calcium metavanadate in I4mm by HSE06 -> cell volume 233.6 Å³, number of formula units Z 2
C₁₄H₃₈N₈NiO₁₂ in P1̄ by r2SCAN+rVV10 -> cell volume V (73 atoms) 581.1 Å³, volume per atom 7.960 Å³
intermetallic La₂AgSn₂ in P4/mbm by PBEsol -> unit cell volume 277.9 Å³, number of atoms in the cell 10
lanthanum cobalt germanide (LaCoGe₃) in I4mm by PBEsol -> conventional cell volume (10 atoms) 181.0 Å³
indium gallium antimonide (InGaSb₂) in Pmn2₁ by PET-OMat-S (machine-learned potential) -> volume of the unit cell 265.1 Å³, number of formula units Z 2
CdHgMgTe₄Zn in Cm by GAM -> volume of the unit cell (16 atoms) 580.0 Å³
Li15Al16O32 in R-3m by r2SCAN -> cell volume (hexagonal axes) 1538 Å³, number of formula units Z 3
magnesium zinc oxide (MgZnO₂) in I4₁/amd by rigid-ion Morse (force field) -> cell volume V 148.6 Å³, number of atoms in the cell 16
thallium arsenide (TlAs) in P6₃mc by r2SCAN -> unit cell volume (4 atoms) 123.1 Å³
intermetallic In₃Ga in Cmmm by PBEsol -> cell volume (8 atoms) 189.3 Å³
Sc2CrN3 in C2/m by PET-OMat-S (machine-learned potential) -> cell volume V 128.6 Å³, number of formula units Z 2, volume per atom 10.72 Å³
lead zinc sulfide (Pb₂Zn₅S₇) in R3m by r2SCAN -> unit cell volume (hexagonal axes) 963.4 Å³, number of atoms in the cell 42